Calculated properties

Compound & Symmetry & Method & Bulk modulus B$_0$ [GPa] & lab value \\
\hline
RuMgSi & P4/nmm & r²SCAN & 111 & - \\
Al$_3$Fe$_4$Nb & P4/mmm & r²SCAN & 134 & - \\
AuAgSr$_4$N$_2$ & Amm2 & r²SCAN & 48 & - \\
CdGaAl3Sb4Se & R3m & r2SCAN+rVV10 & 56 & - \\
C24H42As2Br2Pd & P-1 & r2SCAN+rVV10 & 12 & - \\
MgBe$_5$S$_4$Te$_2$ & P3m1 & MACE-MPA-0 (machine-learned potential) & 67 & - \\
Al$_4$IrRuNi$_2$ & R-3m & r²SCAN & 198 & - \\
InScY$_6$ & P4/mmm & r²SCAN & 46 & - \\
Mg5NbRh6 & Cmmm & r²SCAN & 142 & - \\
Mn$_3$SrSb$_2$O$_9$ & P6$_3$/mcm & r2SCAN+U & 126 & - \\
GaRhGe$_2$ & Cmcm & r²SCAN & 122 & - \\
Sn$_6$AuPt$_3$ & R-3m & r²SCAN & 104 & - \\
GaCo$_2$Ge$_2$ & P-3m1 & r²SCAN & 154 & - \\
SbSe2 & C2/m & r2SCAN+rVV10 & 31 & - \\
Sc$_6$AsSe$_5$ & C2/m & r²SCAN & 84 & - \\
CoW$_3$B$_3$ & Cmcm & r²SCAN & 361 & - \\
Sr$_2$BaS$_3$ & C2/c & HSE & 48 & - \\
C$_{11}$H$_{14}$N$_2$O$_2$ & C2/c & r2SCAN+rVV10 & 16 & - \\
corundum-type titanium sesquioxide & - & vdW-DF2 & 197 & bulk modulus 207.63 GPa (α-Al2O3 type, 296 K, adiabatic, Hill average of single-crystal constants, ultrasonic pulse) \\
La2GeO2S3 & Pnma & r²SCAN & 73 & - \\
Al$_9$FeMg$_3$Si$_5$ & P-62m & r²SCAN & 90 & - \\
C14H30N4O10 & P-1 & r2SCAN+rVV10 & 19 & - \\
TaZr$_2$HfN$_4$ & P2/m & r²SCAN & 287 & - \\
Au2CuPbSe4 & I-42m & PET-OMat-S (machine-learned potential) & 55 & - \\
In$_2$Cu$_2$PdNiTi$_2$ & P-4m2 & r²SCAN & 148 & - \\
W$_4$NbSc & F-43m & PET-OMAD-S (machine-learned potential) & 217 & - \\
ZrTa2C3 & C2/m & GGA-PBEsol & 308 & - \\
rubidium tetrathiotungstate & Pnma & r2SCAN+rVV10 & 19 & - \\
Mg3HfZr2N6 & C2/m & r²SCAN & 192 & - \\
ZnTeO$_4$ & Pnc2 & r²SCAN & 163 & - \\
CoRuP4 & P2/m & r²SCAN & 185 & - \\
C$_{12}$H$_{24}$AgI$_3$S$_6$ & C2/m & r2SCAN+rVV10 & 12 & - \\